La3Ag2Au intermetallic (No. 123) was studied in r2SCAN meta-GGA, where its La-5d N(E_F) per eV per La atom equals 1.01, its La-4f N(E_F) per eV per La atom equals 0.12, its Ag-4d N(E_F) per eV per Ag atom equals 0.066 and its Au-5d N(E_F) per eV per Au atom equals 0.086.

ScRuSn (P4/nmm) was studied in r2SCAN meta-GGA, where its bare intraband plasma frequency ħω_p equals 3.56 eV, its smallest principal Drude plasma energy ħω_p equals 2.66 eV, its lowest plasmon energy equals 13.94 eV, its solar absorptance α_s (opaque) equals 52 %, its light transmittance τ_v of a 10 nm layer equals 31 % and its width of the photon-energy range with hyperbolic dispersion equals 0.00 eV.

Within HSE06 hybrid DFT, C7H8N6O2S (No. 2) is found to have a calculated energy band gap of 2.88 eV.

Within HSE06 hybrid DFT, BaNbP2O8 (No. 12) is found to have an atomic volume of 14.8 Å^3/atom.